DFT results

According to r2SCAN, Ga₆NTi₁₀ (space group P3̄1m, no. 162) (remark: metallic, and in good metals electrons carry most of the heat) has a Pugh's ductility index (B/G) of 1.49, a speed of sound (longitudinal) of 6.63 km/s, a transverse elastic wave velocity vt of 3.94 km/s, a mean sound velocity vm of 4.36 km/s, a θ_Debye of 523 K and a minimum lattice thermal conductivity κ_min of 1.3 W m⁻¹ K⁻¹.
According to r2SCAN, ScTiRu2 (space group P4/mmm) has an electron occupation of the 3d subshell per scandium atom of 1.9, a DOS-weighted average of E − EF over occupied Sc 3d states of -2.05 eV, an electron occupation of the 3d subshell per titanium atom of 2.7, a DOS-weighted average of E − EF over occupied Ti 3d states of -1.97 eV, an electron occupation of the 4d subshell per ruthenium atom of 7.5 and a DOS-weighted average of E − EF over occupied Ru 4d states of -2.07 eV.
According to r2SCAN, GaNZr₃ (space group Cmcm, no. 63) has a London magnetic penetration depth of the defect-free crystal (r2SCAN plus any SOC correction) of 61 nm, a clean-limit coherence length (r2SCAN, with any SOC correction) of 1089 nm, an electron–phonon coupling constant times mean square phonon energy (r2SCAN, including any spin–orbit correction) of 267 meV² and an ω_log (r2SCAN, with any SOC correction) of 20.6 meV.
At the r2SCAN level, AuCuZn₆ (space group P1̄, no. 2) shows a ρλ along the worst axis of 11.8 ×10⁻¹⁶ Ω m².
At the r2SCAN+rVV10 level, BrCGd (space group C2/m, no. 12) shows a magnetic moment of 0.0 Bohr magnetons per atom.
At the r2SCAN level, Co₃Cu₄Hf₂ (space group Fmmm, no. 69) shows a Hf magnetic moment of -0.15 μB.
According to r2SCAN, PTaV₂ (space group Cmcm, no. 63) has a magnitude of CQ(V) of 3.17 MHz, a highest NQR transition frequency for V of 0.667 MHz, a P-site Vzz of 1.68 ×10²¹ V/m² and an asymmetry parameter η of the P EFG tensor of 0.27.
According to r2SCAN, Mgᵢ in weberite-type La₃O₇Ta (remark: for that concentration alone) has an Eb of one added Mg atom of -1.27 eV.
At the PET-OMat-S (machine-learned potential) level, GaInMgSc (space group Pmmm, no. 47) shows a lowest Γ-point phonon frequency excluding acoustic modes (imaginary reported as negative) of 107.8 cm-1.
According to r2SCAN, a Ni₂Ge contact on Ga₂AsSb(110) has an interface energy of 0.800 J/m².
According to r2SCAN, the (001) face of B₄Ta₃Ti (space group Pmm2, no. 25) (Ti termination above B and, on the other side, Ta termination above B, B, Ta and Ta) has an average surface formation energy of 3.38 J/m² and a mean direction-averaged surface stress (tensile positive) of 4.5 N/m.
According to HSE06, Ti on Hf's site next to a vacancy of O in HfO2 (space group Pca21) has a complex binding energy for Fermi energy at mid-gap (isolated defects minus complex) of 0.68 eV and a complex binding energy for neutral pair from neutral constituents (isolated defects minus complex) of 0.69 eV.
According to rVV10, V substituting for Mo (next to 3 S and 3 Se) in W2Mo2S5Se3 (space group Cm) (1 in 4) (remark: doubtful) has a total magnetization of the cell of 0.076 μB and a maximum spin magnetic moment on a single atom of 0.029 μB.
According to r2SCAN, F₅KNaNbO (space group P4/nmm, no. 129) has a ΔE_hull of 9 meV atom⁻¹, a crystal binding energy relative to isolated atoms of 4.97 eV atom⁻¹ and a ρ_calc of 2.96 g/cm3.
At the r2SCAN level, C₂MoY₂ (space group P4₂/mnm, no. 136) shows a Drude plasma frequency of 2.12 eV, a root mean square (RMS) electron velocity on the Fermi surface of 2.66 ×10⁵ m/s, a resistivity–mean free path product (ρλ) of 30.8 ×10⁻¹⁶ Ω m², a minimum unscreened plasma frequency of 1.93 eV, a highest plasma frequency ωp in any direction of 2.21 eV and a ρλ product along the best axis of 29.6 ×10⁻¹⁶ Ω m².
According to r2SCAN+rVV10 with HSE06 band edges, Mg vacancy in BaCaMgSbP (space group Cmc21) (in the growth that favours it most) (remark: further charges may be stable) has a formation energy at the VBM for charge state +4 of 2.42 eV, a formation energy at the VBM for charge state +3 of 2.33 eV, a formation energy at the VBM for charge state +2 of 2.40 eV, a formation energy at the VBM for charge state +1 of 2.95 eV and a formation energy at the VBM for charge state -2 of 3.05 eV.
According to LDA, FeNiCu2 (space group I-4m2) has a N(E) within ~0.2 eV of EF of 0.833 states/eV per atom, an avg. Fermi velocity vF of 2.747 10⁵ m/s, a spin polarization near the Fermi level of -61.54 %, a polycrystalline shear modulus in the Voigt-Reuss-Hill approximation of 77.29 GPa, an E_Hill of 206.7 GPa and an elastic stiffness c11 of 264.3 GPa.
According to r2SCAN+D3(BJ), ordered Cs₀.₇₅Rb₁.₂₅Te (space group Pm, no. 6) has an average electronic part of the relative permittivity of 3.691 and a long-wavelength refractive index n∞ averaged over polarisation directions of 1.921.
According to r2SCAN, As₄Ba₂Ir₃ (space group Fmmm, no. 69) has a ratio of absorption cross-section to particle volume for a small sphere suspended in water at wavelengths of 400 to 700 nm of 7.8 μm²/μm³ and a ratio of absorption cross-section to particle volume for a small sphere suspended in water at wavelengths of 700 to 1350 nm of 2.1 μm²/μm³.
At the r2SCAN level, CrLaSe₃ (space group Pnma, no. 62) shows an rms vibrational amplitude of Se in the a direction at 298 K of 0.085 Å, a b-axis RMS displacement of Se at 298 K of 0.081 Å and an rms thermal displacement of Se atoms parallel to c at 298 K of 0.084 Å.
At the r2SCAN+rVV10 level, Ba2La4As3O2 (space group I4/mmm) shows a Ba 5d contribution to N(EF) in states per eV per Ba atom of 0.27, a La 5d contribution to N(EF) in states per eV per La atom of 0.52, a La 4f contribution to N(EF) in states per eV per La atom of 0.060, an As 4s contribution to N(EF) in states per eV per As atom of 0.002, an As 4p contribution to N(EF) in states per eV per As atom of 0.033 and an O 2p contribution to N(EF) in states per eV per O atom of 0.016.
At the r2SCAN and r2SCAN+rVV10 level, F₄LiO₂Re (space group P4̄2₁m, no. 113) (remark: has imaginary modes) shows a static dielectric constant of 6.
At the r2SCAN level, Fe₅Pt (space group P4/mmm, no. 123) shows a slope of ln(magnetic moment) vs. ln(volume) of 0.48 and a bulk modulus of elasticity of 188 GPa.
According to r2SCAN, IrAgPb2 (space group Fm-3m) has a ρ_calc of 14.13 g/cm3, an energy relative to the most stable decomposition products of 381 meV atom⁻¹, a crystal binding energy relative to isolated atoms of 3.53 eV atom⁻¹ and a density of states at the Fermi level of 0.60 per eV per atom.